{"compound": "Ga3As2Sb", "space_group": "P3m1", "method": "PET-OMAD-S (machine-learned potential)", "unit cell volume (Z = 1) [Å³]": 147.6, "volume per atom [Å³]": 24.60}
{"compound": "W₂Rh₉Pt", "space_group": "P4/mmm", "method": "r²SCAN", "unit cell volume [Å³]": 169.4, "number of formula units Z": 1}
{"compound": "ScTiSi2", "space_group": "Pbcm", "method": "r²SCAN", "volume of the unit cell (Z = 4) [Å³]": 261.8, "volume per atom [Å³]": 16.36}
{"compound": "ZnFe₂Se₄", "space_group": "I-4", "method": "r²SCAN+rVV10", "unit cell volume (14 atoms) [Å³]": 324.7}
{"compound": "Ba₂SrPbTe₄", "space_group": "P2/m", "method": "vdW-DF3-opt1", "unit cell volume (8 atoms) [Å³]": 309.0}
{"compound": "HfMoCN", "space_group": "R3m", "method": "AM05", "volume of the unit cell (hexagonal axes) [Å³]": 129.6, "number of formula units Z": 3, "volume per atom [Å³]": 10.80}
{"compound": "La₃C", "space_group": "R-3m", "method": "GGA-PBEsol", "cell volume (hexagonal axes, Z = 3) [Å³]": 330.5, "volume per atom [Å³]": 27.54}
{"compound": "MgMo₂O₄", "space_group": "Fd-3m", "method": "HSE", "cell volume V [Å³]": 651.8, "number of atoms in the cell": 56, "volume per atom [Å³]": 11.64}
{"compound": "Ta₂Ir₅Mn", "space_group": "Amm2", "method": "GGA-PBEsol", "volume of the unit cell (Z = 2) [Å³]": 231.1}
{"compound": "BAsO₃", "space_group": "Cc", "method": "r²SCAN", "unit cell volume (Z = 4) [Å³]": 275.2}
{"compound": "NiC", "space_group": "Fm-3m", "method": "AM05", "unit cell volume [Å³]": 64.61, "number of atoms in the cell": 8}
{"compound": "CuInTe2", "space_group": "I-42d", "method": "MACE-MPA-0 (machine-learned potential)", "volume of the unit cell [Å³]": 501.1, "number of atoms in the cell": 16, "volume per atom [Å³]": 31.32}
{"compound": "C14H16CuN4O5", "space_group": "P-1", "method": "r²SCAN+rVV10", "volume of the unit cell (Z = 2) [Å³]": 784.0}
{"compound": "Y3Cu2Ga7", "space_group": "Cmmm", "method": "r²SCAN", "unit cell volume [Å³]": 445.4, "number of atoms in the cell": 24}
{"compound": "Zr₂HfTaC₂N₂", "space_group": "C2/m", "method": "GGA-PBEsol", "unit cell volume [Å³]": 375.3, "number of atoms in the cell": 32}
{"compound": "Zr₂NbSi₂", "space_group": "P4/mbm", "method": "r²SCAN", "conventional cell volume (Z = 2) [Å³]": 177.5}
{"compound": "HfCo₂In", "space_group": "Fm-3m", "method": "r²SCAN+rVV10", "volume of the conventional unit cell [Å³]": 236.9, "number of formula units Z": 4}
{"compound": "CeAgCl5", "space_group": "C2/c", "method": "r²SCAN+rVV10", "cell volume V (28 atoms) [Å³]": 775.0}
{"compound": "AuSn", "space_group": "P-6m2", "method": "LDA", "cell volume V [Å³]": 45.80, "number of formula units Z": 1}
{"compound": "CaF2-type PtGa₂", "method": "r²SCAN", "volume of the unit cell (Z = 4) [Å³]": 209.2, "volume per atom [Å³]": 17.43}
{"compound": "PbSi₂", "space_group": "P3m1", "method": "LAK", "unit cell volume [Å³]": 163.1, "number of formula units Z": 2}
{"compound": "Be₂C", "space_group": "Fm-3m", "method": "HSE06+D3", "volume of the unit cell (Z = 4) [Å³]": 77.04, "volume per atom [Å³]": 6.420}
{"compound": "W₅TiNi₂", "space_group": "P-4m2", "method": "GGA-PBEsol", "unit cell volume [Å³]": 115.2, "number of formula units Z": 1}
{"compound": "CaCuPb₃", "space_group": "Pm-3m", "method": "r²SCAN", "cell volume V [Å³]": 147.3, "number of atoms in the cell": 5, "volume per atom [Å³]": 29.46}
{"compound": "CaMg₂P₂", "space_group": "P-3m1", "method": "PET-OMat-S (machine-learned potential)", "conventional cell volume (Z = 1) [Å³]": 108.9}
{"compound": "HfTi₃S₈", "space_group": "P-4m2", "method": "GGA-PBE", "conventional cell volume [Å³]": 226.8, "number of formula units Z": 1}
{"compound": "Sc₃RuAg₂", "space_group": "P4/mmm", "method": "GGA-PBEsol", "unit cell volume [Å³]": 108.9, "number of atoms in the cell": 6, "volume per atom [Å³]": 18.14}
{"compound": "CsRbNa₂Be₂F₈", "space_group": "P3", "method": "PBEsol+D3(BJ)", "unit-cell volume (14 atoms) [Å³]": 231.7}
{"compound": "4H-ZnS", "space_group": "P63mc", "method": "Stillinger-Weber (force field)", "volume of the unit cell [Å³]": 157.9, "number of formula units Z": 4, "volume per atom [Å³]": 19.74}
{"compound": "FeRu2Ir6", "space_group": "C2/m", "method": "r²SCAN", "unit cell volume [Å³]": 249.5, "number of formula units Z": 2, "volume per atom [Å³]": 13.86}
{"compound": "VAgSb", "space_group": "P4/nmm", "method": "r²SCAN", "unit cell volume (Z = 2) [Å³]": 123.4}
{"compound": "zincblende GeC", "space_group": "F-43m", "method": "GGA-PBEsol", "unit cell volume (8 atoms) [Å³]": 95.06, "volume per atom [Å³]": 11.88}